- ScCoAl2 (space group Cmcm): DFT-r2SCAN principal EFG component V$_{zz}$ at the Sc site -4.18 ×10²¹ V/m², η of the EFG at Sc 0.64, magnitude of C$_Q$(Sc) 22.2 MHz, highest Sc NQR frequency 4.56 MHz, principal EFG component V$_{zz}$ at the Co site -1.48 ×10²¹ V/m², η of the EFG at Co 0.74